Computed values

| Formula | Symmetry | Functional | Stiffness coefficient c44 [GPa] | Stiffness coefficient c55 [GPa] | Stiffness coefficient c66 [GPa] |
|---|---|---|---|---|---|
| BaAg2ZrS4 | I222, No. 23 | r2SCAN+rVV10 | 10.8 | 7.9 | 18.0 |
| Y4BiS2 | Cmcm, No. 63 | r2SCAN+rVV10 | 33.5 | 45.6 | 68.0 |